K₂InPuBr₆ (P2₁/c, No. 14) was studied in r2SCAN+rVV10, where its conduction-band effective mass along b equals 10 m0 and its electron effective mass at 2° from the a axis equals 10 m0.